{"formula": "YCuAl", "sg": "P-62m", "case": "dilute Si solute", "xc": "r²SCAN", "remark": "it replaces Cu; with a chemical potential of -0.52 eV for the replaced atom", "heat of solution from its element [eV]": -1.60}
{"formula": "1T-VS2", "sg": "No. 164", "case": "Al as a dilute alloying solute", "xc": "r²SCAN+rVV10", "remark": "it replaces V; with a chemical potential of -3.08 eV for the replaced atom", "heat of solution from its element [eV]": -2.35}
{"formula": "Co8RhS8", "sg": "No. 225", "case": "Ir as a dilute alloying solute", "xc": "r²SCAN", "remark": "it replaces Rh; with a chemical potential of -0.14 eV for the replaced atom", "heat of solution from its element [eV]": 0.29}
{"formula": "LaIrSi", "sg": "No. 198", "case": "dilute silicon-site boron", "xc": "r²SCAN", "remark": "with a chemical potential of -1.7 eV for the replaced atom", "heat of solution from its element [eV]": -0.35}
{"formula": "NiPd3Si4", "sg": "P21/m", "case": "dilute B solute on Si's site", "xc": "r²SCAN", "remark": "with a chemical potential of 0.0 eV for the replaced atom", "heat of solution from its element [eV]": 1.41}
{"formula": "TiRu3O8", "sg": "Immm", "case": "dilute Co solute", "xc": "r²SCAN", "remark": "it replaces Ti; with a chemical potential of -7.78 eV for the replaced atom", "heat of solution from its element [eV]": -1.49}
{"formula": "L12 Fe3Ge", "case": "As as a dilute alloying solute", "xc": "r²SCAN", "remark": "it replaces Ge; with a chemical potential of -0.2 eV for the replaced atom", "heat of solution from its element [eV]": -0.09}
{"formula": "Mo2N", "sg": "I41/amd", "case": "dilute Al solute", "xc": "r²SCAN", "remark": "it replaces Mo; with a chemical potential of 0.0 eV for the replaced atom", "heat of solution from its element [eV]": -0.43}
{"formula": "ZrCuGe2", "sg": "P4/nmm", "case": "dilute Bi solute", "xc": "r²SCAN", "remark": "it replaces Ge; with a chemical potential of -0.12 eV for the replaced atom", "heat of solution from its element [eV]": 0.82}
{"formula": "NiPt3Si4", "sg": "No. 11", "case": "Ga as a dilute alloying solute", "xc": "r²SCAN", "remark": "it replaces Si; with a chemical potential of -0.37 eV for the replaced atom", "heat of solution from its element [eV]": -0.82}
{"formula": "FeAl", "sg": "P4/mmm", "case": "dilute Cu solute", "xc": "r²SCAN", "remark": "it replaces Fe; with a chemical potential of -0.19 eV for the replaced atom", "heat of solution from its element [eV]": -0.30}
{"formula": "Ta4C3N", "sg": "No. 221", "case": "Rh as a dilute alloying solute", "xc": "r²SCAN", "remark": "it replaces Ta; with a chemical potential of -1.38 eV for the replaced atom", "heat of solution from its element [eV]": 1.78}
{"formula": "YSi2", "sg": "P6/mmm", "case": "dilute Au solute", "xc": "r²SCAN", "remark": "it replaces Si; with a chemical potential of 0.0 eV for the replaced atom", "heat of solution from its element [eV]": -1.86}
{"formula": "TaAs", "sg": "No. 109", "case": "Si as a dilute alloying solute", "xc": "r²SCAN", "remark": "it replaces As; with a chemical potential of -0.99 eV for the replaced atom", "heat of solution from its element [eV]": -0.23}
{"formula": "A15 Nb3Ge", "case": "dilute germanium-site carbon", "xc": "r²SCAN", "remark": "with a chemical potential of -1.53 eV for the replaced atom", "heat of solution from its element [eV]": 2.09}
{"formula": "C40 TaSi2", "sg": "P6222", "case": "dilute Ca solute", "xc": "r²SCAN", "remark": "it replaces Ta; with a chemical potential of -1.38 eV for the replaced atom", "heat of solution from its element [eV]": 1.67}
{"formula": "Sc3CoGa5", "sg": "No. 189", "case": "Ir as a dilute alloying solute", "xc": "r²SCAN", "remark": "it replaces Co; with a chemical potential of -0.62 eV for the replaced atom", "heat of solution from its element [eV]": -2.03}
{"formula": "Ti5Si", "sg": "No. 155", "case": "Zr as a dilute alloying solute", "xc": "r²SCAN", "remark": "it replaces Ti; with a chemical potential of 0.0 eV for the replaced atom", "heat of solution from its element [eV]": 0.14}
{"formula": "Ru5Si3", "sg": "No. 55", "case": "Y as a dilute alloying solute", "xc": "r²SCAN", "remark": "it replaces Si; with a chemical potential of -1.32 eV for the replaced atom", "heat of solution from its element [eV]": 0.45}
{"formula": "HfRhGa", "sg": "No. 189", "case": "Sn as a dilute alloying solute", "xc": "r²SCAN", "remark": "it replaces Ga; with a chemical potential of -0.73 eV for the replaced atom", "heat of solution from its element [eV]": -0.60}
{"formula": "bcc Cr", "case": "Ag as a dilute alloying solute", "xc": "r²SCAN", "remark": "it replaces Cr", "heat of solution from its element [eV]": 1.80, "heat of solution at saturation [eV]": 1.80, "change of volume [Å³ per solute atom]": 11.3, "solute moment [μB]": 0.2}
{"formula": "ZrSi2", "sg": "No. 63", "case": "dilute silicon-site carbon", "xc": "r²SCAN", "remark": "with a chemical potential of -0.01 eV for the replaced atom", "heat of solution from its element [eV]": 2.05}